First-principles data

formula, functional, remark, result
amorphous Si63N37 at 2.482 g/cm³, r2SCAN+rVV10, a learned potential made the glass, harmonic c_V at 500 K 0.910 kJ/(kg K); harmonic c_V at 600 K 0.957 kJ/(kg K)
non-crystalline Si₀.₅₁B₀.₂₉Ba₀.₂OxNy (N/(N+O) = 0.21), r2SCAN+rVV10, a learned potential made the glass, harmonic c_V at 500 K 0.713 kJ/(kg K); harmonic c_V at 600 K 0.759 kJ/(kg K)
a-B₆Co₇₃Hf₁₃Mo₈, DFT-r2SCAN, a learned potential made the glass, harmonic c_V at 500 K 0.323 kJ/(kg K); harmonic c_V at 600 K 0.326 kJ/(kg K)
amorphous Fe81B11Co8, DFT-r2SCAN, a learned potential made the glass, harmonic c_V at 100 K 0.236 kJ/(kg K); harmonic c_V at 150 K 0.330 kJ/(kg K); harmonic c_V at 200 K 0.383 kJ/(kg K); harmonic c_V at 250 K 0.415 kJ/(kg K); harmonic c_V at 300 K 0.435 kJ/(kg K); harmonic c_V at 400 K 0.457 kJ/(kg K)
a-B₁₂Fe₇₇Zr₁₁, DFT-r2SCAN, a learned potential made the glass, harmonic c_V at 100 K 0.232 kJ/(kg K); harmonic c_V at 150 K 0.317 kJ/(kg K); harmonic c_V at 200 K 0.365 kJ/(kg K); harmonic c_V at 250 K 0.392 kJ/(kg K); harmonic c_V at 300 K 0.410 kJ/(kg K); harmonic c_V at 400 K 0.430 kJ/(kg K)
non-crystalline Hf₀.₈₅Zr₀.₀₉Sc₀.₀₆OxNy (N/(N+O) = 0.5), r2SCAN+rVV10, a learned potential made the glass, harmonic c_V at 100 K 0.113 kJ/(kg K); harmonic c_V at 150 K 0.165 kJ/(kg K); harmonic c_V at 200 K 0.207 kJ/(kg K); harmonic c_V at 250 K 0.238 kJ/(kg K); harmonic c_V at 300 K 0.261 kJ/(kg K); harmonic c_V at 400 K 0.291 kJ/(kg K)
non-crystalline Ga₂₆Ge₄₀Se₃₄, r2SCAN+rVV10, a learned potential made the glass, harmonic c_V at 500 K 0.330 kJ/(kg K); harmonic c_V at 600 K 0.332 kJ/(kg K)
amorphous Sn56Zn23In21 oxide, r2SCAN+rVV10, a learned potential made the glass, harmonic c_V at 100 K 0.170 kJ/(kg K); harmonic c_V at 150 K 0.248 kJ/(kg K); harmonic c_V at 200 K 0.309 kJ/(kg K); harmonic c_V at 250 K 0.355 kJ/(kg K); harmonic c_V at 300 K 0.387 kJ/(kg K); harmonic c_V at 400 K 0.429 kJ/(kg K)